DFT results

With VASP (PBEsol, Makov-Payne), we obtain for threefold vacancy beside Sr in polar HfO2 at Δμ(O) = −4.5 eV a trap depth of the first electron of 1.15 eV, an effective electron correlation energy U of 0.497 eV and a BE of 2.30 eV.